First-principles data

- β-TaON, V_O defect: HSE06 (remark: further charges may be stable) ZPL energy for hole capture by the +1 charge state 2.35 eV, reorganization energy for hole capture by the q = +1 defect 0.67 eV, mean energy of the phonons coupled to hole capture by a centre of charge +1 53 meV, lower limit of the Huang-Rhys parameter for hole capture at q = +1 12.8, crossing-point barrier for nonradiative multiphonon hole capture by the center in charge state +1 1.04 eV, vertical emission energy for radiative hole capture by the +1 state 1.67 eV
- Be2Si2As3P in C2, Nb on Si's site: r2SCAN with HSE06 band edges zero-phonon line for electron capture in charge state +1 1.13 eV, E_rel (e⁻ capture at q = +1) 0.08 eV, emission peak energy for radiative electron capture in charge state +1 1.04 eV, FWHM at room temperature of the luminescence from electron capture by a centre of charge +1 0.16 eV
- Lu2SiO5 in P21/c, As on Si's site: r2SCAN with HSE06 band edges ZPL energy for hole capture by the -1 charge state 3.33 eV, reorganization energy for hole capture by the q = -1 defect 1.54 eV, mean energy of the phonons coupled to hole capture by a centre of charge -1 50 meV, lower limit of the Huang-Rhys parameter for hole capture at q = -1 30.8, crossing-point barrier for nonradiative multiphonon hole capture by the center in charge state -1 0.52 eV, vertical emission energy for radiative hole capture by the -1 state 1.79 eV
- Sn(SeO3)2 in P21/c, Sb on Sn's site: r2SCAN with HSE06 band edges ZPL energy for hole capture by the -1 charge state 3.13 eV, reorganization energy for hole capture by the q = -1 defect 1.13 eV, mean energy of the phonons coupled to hole capture by a centre of charge -1 63 meV, lower limit of the Huang-Rhys parameter for hole capture at q = -1 17.9, crossing-point barrier for nonradiative multiphonon hole capture by the center in charge state -1 0.88 eV, vertical emission energy for radiative hole capture by the -1 state 2.00 eV